Simulation summary

## trigonal SrZn<sub>2</sub>As<sub>2</sub>(10-11)/cubic germanium(100) heterostructure, lattice match 2
r2SCAN+rVV10 with HSE06 band edges results
VBO (film − the substrate): -0.120 eV
CBO (film − the substrate): 0.296 eV